Simulation summary

Formula & Functional & Remark & κ_min (Cahill-Pohl, 300 K) [W m-1 K-1] & Cahill-Pohl lower limit to the thermal conductivity at high T [W m-1 K-1] & Longitudinal wave velocity [km/s] & Transverse sound velocity [km/s] \\
\hline
amorphous Ta60La23Al17 oxide & r2SCAN+rVV10 & a learned potential made the glass & 0.79 & 0.85 & 4.32 & 2.23 \\
Ga₁₂As₃₃Te₂₄Se₃₁ glass (at.%) & r2SCAN+rVV10 & a learned potential made the glass; its conductivities tend to be high & 0.28 & 0.29 & 2.38 & 1.30 \\
(TiO₂)₀.₇₃(HfO₂)₀.₂₇ glass & r2SCAN+rVV10 & a learned potential made the glass & 1.1 & 1.2 & 5.45 & 2.98 \\
(SnO₂)₀.₇₉₅(Ga₂O₃)₀.₂₀₅ glass & r2SCAN+rVV10 & a learned potential made the glass & 0.99 & 1.1 & 5.30 & 2.77 \\
Si₀.₅₁Sr₀.₃Zr₀.₁₉O₁.₂₅₈N₀.₂₉₅ glass & r2SCAN+rVV10 & a learned potential made the glass & 0.96 & 1.1 & 5.44 & 3.03 \\
Si₇₈C₂₂ glass (at.%, 2.515 g/cc) & r2SCAN+rVV10 & a learned potential made the glass & 1.2 & 1.6 & 8.24 & 5.00 \\
amorphous Ge51Ti49 oxide & r2SCAN+rVV10 & a learned potential made the glass & 0.92 & 1.0 & 4.82 & 2.72 \\
(Al₂O₃)₀.₆₆₇(SiO₂)₀.₃₃₃ glass & r2SCAN+rVV10 & a learned potential made the glass & 1.4 & 1.7 & 7.44 & 4.11 \\
(ZnO)₀.₈₀₆(WO₃)₀.₁₄₇(Ga₂O₃)₀.₀₄₇ glass & r2SCAN+rVV10 & a learned potential made the glass & 0.84 & 0.92 & 4.48 & 2.18 \\
(SnO₂)₀.₈₄₄(Al₂O₃)₀.₁₅₆ glass & r2SCAN+rVV10 & a learned potential made the glass & 1.1 & 1.2 & 5.66 & 2.99 \\
(TiO₂)₀.₉₂₅(La₂O₃)₀.₀₇₅ glass & r2SCAN+rVV10 & a learned potential made the glass & 1.1 & 1.3 & 6.14 & 3.17 \\
(B₂O₃)₀.₅₉(P₂O₅)₀.₂₃(Al₂O₃)₀.₁₈ glass & r2SCAN+rVV10 & a learned potential made the glass & 0.95 & 1.1 & 4.79 & 2.81 \\
Si₀.₅₉Al₀.₄₁O₀.₅₆₈N₀.₈₁₈ glass & r2SCAN+rVV10 & a learned potential made the glass & 1.5 & 2.1 & 8.71 & 4.97 \\
amorphous Ge27Te38Se35 & r2SCAN+rVV10 & a learned potential made the glass; its conductivities tend to be high & 0.25 & 0.25 & 2.22 & 1.22 \\
amorphous Al67Y33 oxide & r2SCAN+rVV10 & a learned potential made the glass & 1.2 & 1.4 & 6.54 & 3.54 \\
amorphous Ti76Zn17Ta7 oxide & r2SCAN+rVV10 & a learned potential made the glass & 1.1 & 1.4 & 6.01 & 3.12 \\
amorphous Al56Si44 oxide & r2SCAN+rVV10 & a learned potential made the glass & 1.3 & 1.6 & 7.00 & 3.97 \\
(HfO₂)₀.₇₁₈(Ta₂O₅)₀.₂₈₂ glass & r2SCAN+rVV10 & a learned potential made the glass & 0.79 & 0.86 & 4.13 & 2.24 \\
(SnO₂)₀.₅₀₃(ZnO)₀.₄₂₈(In₂O₃)₀.₀₇ glass & r2SCAN+rVV10 & a learned potential made the glass & 0.94 & 1.1 & 5.12 & 2.58 \\
Ge₉Si₁₀As₂₇Se₅₄ glass (at.%) & r2SCAN+rVV10 & a learned potential made the glass; its conductivities tend to be high & 0.27 & 0.28 & 2.27 & 1.23 \\
amorphous Sn49Ga40In11 oxide & r2SCAN+rVV10 & a learned potential made the glass & 1.0 & 1.1 & 5.37 & 2.77 \\
(HfO₂)₀.₆₇₅(Sc₂O₃)₀.₃₂₅ glass & r2SCAN+rVV10 & a learned potential made the glass & 1.0 & 1.2 & 5.44 & 2.82 \\
(HfO₂)₀.₇₅(Ta₂O₅)₀.₁₈₁(Al₂O₃)₀.₀₆₉ glass & r2SCAN+rVV10 & a learned potential made the glass & 0.90 & 0.99 & 4.66 & 2.48 \\
(ZrO₂)₀.₆₅₉(Y₂O₃)₀.₁₁₇(TiO₂)₀.₂₂₃ glass & r2SCAN+rVV10 & a learned potential made the glass & 1.1 & 1.3 & 6.05 & 3.09 \\
Ge₈Se₉S₈₃ glass (at.%) & r2SCAN+rVV10 & a learned potential made the glass; its conductivities tend to be high & 0.31 & 0.31 & 2.48 & 1.30 \\
(TiO₂)₀.₆₅(HfO₂)₀.₃₅ glass & r2SCAN+rVV10 & a learned potential made the glass & 1.1 & 1.2 & 5.53 & 2.85 \\
amorphous Hf52Y48 oxide & r2SCAN+rVV10 & a learned potential made the glass & 0.91 & 1.0 & 5.01 & 2.59 \\
59.2SiO₂·40.8CaO glass & r2SCAN+rVV10 & a learned potential made the glass & 1.0 & 1.2 & 5.76 & 3.20 \\
Ga₁₂As₃₃Se₅₅ glass (at.%) & r2SCAN+rVV10 & a learned potential made the glass; its conductivities tend to be high & 0.30 & 0.30 & 2.39 & 1.32 \\
Si₁₅C₈₅ glass (at.%, 2.808 g/cc) & r2SCAN+rVV10 & a learned potential made the glass & 1.8 & 3.6 & 12.4 & 7.37 \\
Ge₂₅Sb₃₈Te₃₇ glass (at.%) & r2SCAN+rVV10 & a learned potential made the glass; its conductivities tend to be high & 0.29 & 0.29 & 2.55 & 1.39 \\
(Y₂O₃)₀.₈₆₉(HfO₂)₀.₁₃₁ glass & r2SCAN+rVV10 & a learned potential made the glass & 0.93 & 1.1 & 5.48 & 2.82 \\